When AgInGeSe4 in I-4 (at 300 K) is calculated with r²SCAN+rVV10, the cubic anharmonic force as a percentage of the harmonic force at classical thermal displacements is 20, the percent of heat-carrying phonon scattering due to four-phonon processes is 20 and the tunnelling contribution as a percentage of thermal conductivity is 4.

When MnHfSe4 in P2/m (at 300 K) is calculated with r²SCAN+rVV10, the cubic anharmonic force as a percentage of the harmonic force at classical thermal displacements is 19, the percent of heat-carrying phonon scattering due to four-phonon processes is 6 and the tunnelling contribution as a percentage of thermal conductivity is 2.

We ran r2SCAN meta-GGA on AgSbTeO6 in P-31c (at 600 K) and found that its cubic anharmonic force as a percentage of the harmonic force at classical thermal displacements is 18, its percent of heat-carrying phonon scattering due to four-phonon processes is 23 and its tunnelling contribution as a percentage of thermal conductivity is 16.

We ran r²SCAN+rVV10 on CdInPSe in R3m (at 600 K) and found that its cubic anharmonic force as a percentage of the harmonic force at classical thermal displacements is 29, its percent of heat-carrying phonon scattering due to four-phonon processes is 35 and its tunnelling contribution as a percentage of thermal conductivity is 2.

We ran r²SCAN+rVV10 on Cs3Fe2S4 in Pnma (at 300 K) and found that its cubic anharmonic force as a percentage of the harmonic force at classical thermal displacements is 24, its percent of heat-carrying phonon scattering due to four-phonon processes is 12 and its tunnelling contribution as a percentage of thermal conductivity is 24.

When α-Li2O (at 600 K) is calculated with r2SCAN meta-GGA, the cubic anharmonic force as a percentage of the harmonic force at classical thermal displacements is 23, the percent of heat-carrying phonon scattering due to four-phonon processes is 20 and the tunnelling contribution as a percentage of thermal conductivity is 9.

We ran r²SCAN+U on spinel CoFe2O4 (at 600 K) and found that its cubic anharmonic force as a percentage of the harmonic force at classical thermal displacements is 23, its percent of heat-carrying phonon scattering due to four-phonon processes is 9 and its tunnelling contribution as a percentage of thermal conductivity is 7.

We ran r2SCAN meta-GGA on LaPdSbO6 in P312 (at 300 K) and found that its cubic anharmonic force as a percentage of the harmonic force at classical thermal displacements is 14, its percent of heat-carrying phonon scattering due to four-phonon processes is 4 and its tunnelling contribution as a percentage of thermal conductivity is 2.

When Ca5Mn4O9 in Cm (at 300 K) is calculated with r²SCAN+U, the cubic anharmonic force as a percentage of the harmonic force at classical thermal displacements is 16 and the percent of heat-carrying phonon scattering due to four-phonon processes is 16.

We ran r2SCAN meta-GGA on stannite CuZn2InS4 in I-42m (at 300 K) and found that its cubic anharmonic force as a percentage of the harmonic force at classical thermal displacements is 21, its percent of heat-carrying phonon scattering due to four-phonon processes is 17 and its tunnelling contribution as a percentage of thermal conductivity is 1.

When SrZnSbF in P4/nmm (at 300 K) is calculated with r2SCAN meta-GGA (remark: These force constants put the top of the spectrum at 290 cm⁻¹, where frozen waves give 316, so the fit is doubtful), the cubic anharmonic force as a percentage of the harmonic force at classical thermal displacements is 25, the percent of heat-carrying phonon scattering due to four-phonon processes is 14 and the tunnelling contribution as a percentage of thermal conductivity is 5.

When Mg2Al2Se3S2 in P-3m1 (at 600 K) is calculated with r²SCAN+rVV10, the cubic anharmonic force as a percentage of the harmonic force at classical thermal displacements is 27, the percent of heat-carrying phonon scattering due to four-phonon processes is 12 and the tunnelling contribution as a percentage of thermal conductivity is 5.

When KPtIO6 in P312 (at 600 K) is calculated with r2SCAN meta-GGA, the cubic anharmonic force as a percentage of the harmonic force at classical thermal displacements is 18, the percent of heat-carrying phonon scattering due to four-phonon processes is 17 and the tunnelling contribution as a percentage of thermal conductivity is 5.

When GaAl2CrS6 in C2/c (at 600 K) is calculated with r2SCAN meta-GGA, the cubic anharmonic force as a percentage of the harmonic force at classical thermal displacements is 24, the percent of heat-carrying phonon scattering due to four-phonon processes is 15 and the tunnelling contribution as a percentage of thermal conductivity is 18.

We ran r²SCAN+U on Mg14ZnMnO16 in Pmmm (at 300 K) and found that its cubic anharmonic force as a percentage of the harmonic force at classical thermal displacements is 13 and its percent of heat-carrying phonon scattering due to four-phonon processes is 5.

We ran r²SCAN+rVV10 on P-Cu2WS4 (at 300 K) and found that its cubic anharmonic force as a percentage of the harmonic force at classical thermal displacements is 17, its percent of heat-carrying phonon scattering due to four-phonon processes is 10 and its tunnelling contribution as a percentage of thermal conductivity is 2.

We ran r2SCAN meta-GGA on RbLaF4 in Pnma (at 300 K) and found that its cubic anharmonic force as a percentage of the harmonic force at classical thermal displacements is 20, its percent of heat-carrying phonon scattering due to four-phonon processes is 7 and its tunnelling contribution as a percentage of thermal conductivity is 15.

When Hf2ZrNi4Bi2Sb2 in I-42m (at 600 K) is calculated with r2SCAN meta-GGA, the cubic anharmonic force as a percentage of the harmonic force at classical thermal displacements is 19, the percent of heat-carrying phonon scattering due to four-phonon processes is 5 and the tunnelling contribution as a percentage of thermal conductivity is 5.

When SrAlGeF in P4/nmm (at 600 K) is calculated with r2SCAN meta-GGA, the cubic anharmonic force as a percentage of the harmonic force at classical thermal displacements is 28, the percent of heat-carrying phonon scattering due to four-phonon processes is 15 and the tunnelling contribution as a percentage of thermal conductivity is 6.

We ran r²SCAN+U on NaSmCoWO6 in P2_1 (at 600 K) and found that its cubic anharmonic force as a percentage of the harmonic force at classical thermal displacements is 23, its percent of heat-carrying phonon scattering due to four-phonon processes is 9 and its tunnelling contribution as a percentage of thermal conductivity is 30.

We ran r²SCAN+U on NiSiF6 in R-3 (at 300 K) and found that its cubic anharmonic force as a percentage of the harmonic force at classical thermal displacements is 14, its percent of heat-carrying phonon scattering due to four-phonon processes is 11 and its tunnelling contribution as a percentage of thermal conductivity is 2.

We ran r2SCAN meta-GGA on MoB in I4_1/amd (at 600 K) and found that its cubic anharmonic force as a percentage of the harmonic force at classical thermal displacements is 16, its percent of heat-carrying phonon scattering due to four-phonon processes is 5 and its tunnelling contribution as a percentage of thermal conductivity is 2.

When Ga2Se3 in I41md (at 600 K) is calculated with r²SCAN+rVV10, the cubic anharmonic force as a percentage of the harmonic force at classical thermal displacements is 26, the percent of heat-carrying phonon scattering due to four-phonon processes is 34 and the tunnelling contribution as a percentage of thermal conductivity is 11.

When PdAlCrO6 in P4_2nm (at 300 K) is calculated with r2SCAN meta-GGA, the cubic anharmonic force as a percentage of the harmonic force at classical thermal displacements is 12, the percent of heat-carrying phonon scattering due to four-phonon processes is 2 and the tunnelling contribution as a percentage of thermal conductivity is 1.